Simulation summary

r²SCAN predicts that Pt3CaSi2 (P6/mmm) has a cell volume V (6 atoms) of 101.9 Å³.
PBEsol+D3 gives cubic cadmium(II) selenide (F-43m) a cell volume V of 220.4 Å³, a number of formula units Z of 4 and a volume per atom of 27.55 Å³.
PET-OMAD-S (machine-learned potential) predicts that SnGe (R-3m) has a cell volume V (hexagonal axes) of 345.2 Å³ and a number of formula units Z of 6.
r²SCAN gives Be2Co3Hf (P6/mmm) a cell volume V of 67.44 Å³ and a number of formula units Z of 1.
GGA-PBEsol gives C3Si3N8 (R-3m) a cell volume V (hexagonal axes, 42 atoms) of 284.1 Å³.
r2SCAN+rVV10 predicts that C10H15Cl2CrO (P-1) has a cell volume V of 569.0 Å³ and a number of formula units Z of 2.
GGA-PBEsol predicts that body-centered cubic elemental rubidium has a cell volume V (2 atoms) of 172.4 Å³.
r2SCAN+rVV10 gives Li2GeSe3 (Cc) a cell volume V of 556.6 Å³ and a number of atoms in the cell of 24.
GGA-PBEsol predicts that Cu2PF (P-4m2) has a cell volume V (Z = 1) of 53.75 Å³ and a volume per atom of 13.44 Å³.
r2SCAN+U predicts that WVFeO7 (R3) has a cell volume V (hexagonal axes) of 528.0 Å³ and a number of atoms in the cell of 30.
DFT-LDA gives Ti2AuNi3Al2 (P-4m2) a cell volume V of 104.2 Å³ and a number of formula units Z of 1.
r²SCAN predicts that Sc9Hf8Co15 (Fm-3m) has a cell volume V (Z = 4) of 2061 Å³.
GGA-PBEsol predicts that SnHgN2 (P3m1) has a cell volume V of 64.55 Å³ and a number of atoms in the cell of 4.
SevenNet-l3i5 (machine-learned potential) predicts that ordered In0.5Al0.5O (R-3m) has a cell volume V (hexagonal axes, 12 atoms) of 143.7 Å³.
HSE gives Al3WTi2 (P2/m) a cell volume V of 93.56 Å³, a number of atoms in the cell of 6 and a volume per atom of 15.59 Å³.
r2SCAN+rVV10 predicts that tin(IV) sulfide (I-42d) has a cell volume V (Z = 4) of 324.2 Å³ and a volume per atom of 27.02 Å³.
rVV10 predicts that C8H6BrN3O2 (P-1) has a cell volume V (40 atoms) of 425.5 Å³.
r²SCAN predicts that NaZr2N3 (P-3m1) has a cell volume V (6 atoms) of 77.58 Å³.
r2SCAN+rVV10 gives indium(II) sulfide (R-3m) a cell volume V (hexagonal axes, Z = 6) of 317.4 Å³ and a volume per atom of 26.45 Å³.
HSEsol gives N3O16Zr4P2HF10 (P1) a cell volume V (Z = 1) of 661.7 Å³.
GGA-PBEsol predicts that Bi3K4SbS4Se4 (Cm) has a cell volume V of 894.0 Å³ and a number of formula units Z of 2.
r2SCAN+rVV10 gives 6R-tantalum(IV) sulfide (R3m) a cell volume V (hexagonal axes) of 348.3 Å³ and a number of atoms in the cell of 18.
r²SCAN gives rocksalt indium(III) phosphide a cell volume V of 165.9 Å³ and a number of atoms in the cell of 8.
DFT-LDA predicts that AgRhCaSrN (Pmmm) has a cell volume V (Z = 1) of 96.48 Å³ and a volume per atom of 19.30 Å³.